{"formula": "orthorhombic In2Mg", "sg": "#63", "xc": "r²SCAN", "E above hull [meV/atom]": 55, "cohesive energy (E_coh) [eV per atom]": 2.22, "D(EF) [per eV per atom]": 0.40, "γ_bare [mJ/(mol K²)]": 2.79, "ρ [g/cm3]": 5.75}
{"formula": "rhombohedral AsLa8Sb4Te3", "sg": "#166", "xc": "r2SCAN+rVV10", "E above hull [meV/atom]": 18, "cohesive energy (E_coh) [eV per atom]": 5.19, "D(EF) [per eV per atom]": 0.40, "γ_bare [mJ/(mol K²)]": 15.0, "ρ [g/cm3]": 6.33, "heat of formation with spin-orbit effects included [eV per atom]": -1.713}